Calculated properties

Compound & Symmetry & Theory & Remark & Total spin moment [μB per formula unit] \\
\hline
ErGa$_{4}$Ti$_{2}$ & I4/mmm & OFR2 & other calculations of this phase find no net moment & 2.76 \\
tin sesquioxide & R$\bar{3}$ & DFT (r2SCAN) & - & 0.00 \\
Cs$_{2}$F$_{6}$KY & P2$_{1}$/c & DFT (r2SCAN) & - & 0.00 \\
copper metavanadate & P$\bar{1}$ & r2SCAN+U & the magnetic order is undecided & 1.00 \\
strontium hexafluorozirconate & Cmme & r2SCAN+rVV10 & - & 0.00 \\
Cl$_{2}$Mg$_{2}$O & R$\bar{3}$m & optB86b-vdW & - & 0.00 \\
NaGdCoWO6 & P21 & r2SCAN+U & - & 0.00 \\
ScTiN & P-3m1 & DFT (r2SCAN) & - & 0.00 \\
MnSiON & Pca21 & DFT (r2SCAN) & - & 0.00 \\
MoS$_{4}$V & P$\bar{6}$m2 & rVV10 & - & 0.86 \\
Fe$_{3}$Lu & R$\bar{3}$m & DFT (r2SCAN) & - & 6.51 \\
D03 Fe$_{3}$Ga & - & DFT (LDA) & - & 5.55 \\